According to r2SCAN+rVV10, KCu2TaSe4 (Ama2, no. 40) has an energy above the hull (EAH) of 0.0 meV per atom, a cohesive energy of 4.37 eV per atom, a ρ of 5.44 g/cm³ and a formation energy with SOC of -0.830 eV per atom. According to r2SCAN, La2CuAlS5 (Cmc21) has a K/G of 1.93, a longitudinal elastic wave velocity (v_l) of 5.16 km/s, a speed of sound (transverse waves) of 2.86 km/s, an average speed of sound of 3.18 km/s, a Debye temperature (Θ_D) of 342 K and a minimum phonon thermal conductivity of 0.79 W/m-K. According to r2SCAN+rVV10, RuSiO5 (C2/c, no. 15) (remark: the magnetic order is undecided) has a largest atom-resolved magnetic moment of 0.99 Bohr magnetons, a magnetisation μ_0M of 0.00 T, an absolute spin polarisation at the Fermi level of 0.00 % and a magnetic energy difference ΔE = E_other − E_FM (lowest-energy other order) of -1 meV per magnetic atom. At the r2SCAN+rVV10 level, RhAuSb6 (C2/m) shows a (ρλ)_max (worst transport axis) of 28.1 ×10⁻¹⁶ Ω m². According to r2SCAN+rVV10, melt-quenched amorphous In2O3-doped SnO2 (21.2 mol% In2O3) (remark: a learned potential made the glass) has a constant-volume specific heat (harmonic approximation, 500 K) of 0.431 J g⁻¹ K⁻¹ and a constant-volume specific heat (harmonic approximation, 600 K) of 0.445 J g⁻¹ K⁻¹. According to r2SCAN, SrMgAu (P4/nmm, no. 129) (remark: metallic, and in good metals electrons carry most of the heat) has a K/G of 2.80, a longitudinal elastic wave velocity (v_l) of 3.13 km/s, a speed of sound (transverse waves) of 1.54 km/s, an average speed of sound of 1.73 km/s, a Debye temperature (Θ_D) of 172 K and a minimum phonon thermal conductivity of 0.39 W/m-K. According to r2SCAN, K6H2ClF3 (C2/m) has an average QTAIM atomic volume of K of 21.5 Å^3, an average QTAIM atomic volume of H of 21.5 Å^3, an average QTAIM atomic volume of Cl of 34.4 Å^3 and an average QTAIM atomic volume of F of 19.5 Å^3. At the r2SCAN level, Sr2Au4In3Bi (P-4m2, no. 115) shows a lightness in the CIE L*a*b* color space of 83, a CIELAB red-green coordinate a* of 0.00, a yellowness (b*) of 10 and a chroma (C*_ab) of 10. At the r2SCAN+rVV10 level, antimony-121 Mössbauer spectra of CaSbTe2F (P4/nmm, no. 129) shows a chemical isomer shift of antimony with respect to InSb of -4.92 mm/s and a η of the EFG at Sb of 0.00. According to Stillinger-Weber (force field), HgCd3Se4 (P-43m) has a lowest optical-branch frequency at the BZ center (negative for an imaginary mode) of 83.32 cm⁻¹. According to r2SCAN, BaCuP2O7 (P-1) (at 300 K) has a Λ_median of heat-carrying phonons of 12 nm, a median group velocity v_g of the heat carriers of 2.3 km/s and a median phonon lifetime (heat-carrying modes) of 4.9 ps. At the r2SCAN level, the (110) surface of Li2PtIn (F-43m, no. 216) (outermost layer Li2PtIn, subsurface Li2PtIn) shows an outward shift δz of outer Pt atoms with respect to mid-slab of -0.28 Å and an outward shift δz of outer In atoms with respect to mid-slab of 0.12 Å.